{"compound": "Pt4Cu3Al", "space_group": "#139", "method": "PBEsol", "unit cell volume [Å³]": 214.7, "number of atoms in the cell": 16}
{"compound": "Hg2SSe", "space_group": "#156", "method": "Stillinger-Weber (force field)", "unit cell volume (8 atoms) [Å³]": 212.5}
{"compound": "GeTiO3", "space_group": "#221", "method": "WC", "unit cell volume (Z = 1) [Å³]": 56.75}
{"compound": "YCd4O(BO3)3", "space_group": "Cm", "method": "LDA", "unit cell volume (Z = 2) [Å³]": 409.3}
{"compound": "K2S", "space_group": "Pnma", "method": "r2SCAN+D4", "unit cell volume (12 atoms) [Å³]": 362.7, "volume per atom [Å³]": 30.23}
{"compound": "TiV2NbO8", "space_group": "#65", "method": "SevenNet-0 (machine-learned potential)", "unit cell volume (Z = 2) [Å³]": 264.5}
{"compound": "α″-Fe8N", "method": "r2SCAN", "unit cell volume (18 atoms) [Å³]": 202.0}
{"compound": "TiNiGa", "space_group": "#189", "method": "r2SCAN", "unit cell volume [Å³]": 122.4, "number of atoms in the cell": 9}
{"compound": "AuCrF3", "space_group": "P4/nmm", "method": "r2SCAN+U", "unit cell volume (Z = 2) [Å³]": 138.4}
{"compound": "RbKPdS6", "space_group": "#12", "method": "r2SCAN+rVV10", "unit cell volume [Å³]": 878.0, "number of atoms in the cell": 36}
{"compound": "cesium nonachlorodibismuthate", "space_group": "#160", "method": "r2SCAN+rVV10", "unit cell volume (hexagonal axes) [Å³]": 1355, "number of atoms in the cell": 42, "volume per atom [Å³]": 32.26}
{"compound": "LiTmZrSe4", "space_group": "#91", "method": "r2SCAN", "unit cell volume [Å³]": 721.3, "number of atoms in the cell": 28}
{"compound": "Y6CrIn2N3", "space_group": "#12", "method": "PBEsol", "unit cell volume [Å³]": 483.2, "number of formula units Z": 2}
{"compound": "NaMgAs", "space_group": "P-6m2", "method": "PET-MAD-S 1.6 (machine-learned potential)", "unit cell volume [Å³]": 77.52, "number of formula units Z": 1}
{"compound": "rubidium magnesium iodide", "space_group": "#148", "method": "r2SCAN+rVV10", "unit cell volume (hexagonal axes) [Å³]": 1247, "number of atoms in the cell": 30}
{"compound": "europium(II) telluride", "space_group": "#225", "method": "PBEsol", "unit cell volume (8 atoms) [Å³]": 258.7}
{"compound": "In2Al2As3Sb", "space_group": "Pmm2", "method": "PBEsol", "unit cell volume [Å³]": 214.2, "number of atoms in the cell": 8, "volume per atom [Å³]": 26.78}
{"compound": "Bi2O3", "space_group": "Cmcm", "method": "HSE06", "unit cell volume (Z = 8) [Å³]": 743.2}
{"compound": "Ca3CoC4", "space_group": "#12", "method": "HSE06", "unit cell volume [Å³]": 245.4, "number of atoms in the cell": 16}
{"compound": "Cd5S2SeTe2", "space_group": "#160", "method": "PBEsol", "unit cell volume (hexagonal axes, 30 atoms) [Å³]": 869.1, "volume per atom [Å³]": 28.97}
{"compound": "CrW3Cu4Al4", "space_group": "#107", "method": "r2SCAN", "unit cell volume [Å³]": 329.5, "number of formula units Z": 2, "volume per atom [Å³]": 13.73}
{"compound": "Na2LiCu3Cl6", "space_group": "#157", "method": "PET-OMat-S+D3(BJ) (machine-learned potential)", "unit cell volume (12 atoms) [Å³]": 257.8, "volume per atom [Å³]": 21.48}
{"compound": "tungsten dioxide", "space_group": "#225", "method": "rMS-RPBEl", "unit cell volume [Å³]": 120.1, "number of atoms in the cell": 12}
{"compound": "Ti4CuO2", "space_group": "#164", "method": "r2SCAN", "unit cell volume [Å³]": 85.05, "number of formula units Z": 1, "volume per atom [Å³]": 12.15}
{"compound": "RaCe2Mn2O7", "space_group": "I4/mmm", "method": "r2SCAN+U", "unit cell volume (24 atoms) [Å³]": 325.9}
{"compound": "NdPt2Si2", "space_group": "#139", "method": "PBEsol", "unit cell volume [Å³]": 171.4, "number of formula units Z": 2}
{"compound": "Ti3B2", "space_group": "C2/m", "method": "r2SCAN", "unit cell volume [Å³]": 718.2, "number of atoms in the cell": 60}
{"compound": "rock salt cesium fluoride", "space_group": "#225", "method": "PET-OMAD-S (machine-learned potential)", "unit cell volume (8 atoms) [Å³]": 210.2}
{"compound": "HfWO4", "space_group": "#2", "method": "PBE", "unit cell volume (Z = 2) [Å³]": 134.6}
{"compound": "MnRhVSe4", "space_group": "#1", "method": "r2SCAN", "unit cell volume [Å³]": 139.2, "number of atoms in the cell": 7}
{"compound": "Cd2SbCl", "space_group": "R-3m", "method": "AM05", "unit cell volume (hexagonal axes) [Å³]": 314.6, "number of formula units Z": 3}
{"compound": "SiTe2", "space_group": "R-3m", "method": "optB86b-vdW", "unit cell volume (hexagonal axes) [Å³]": 250.7, "number of formula units Z": 3}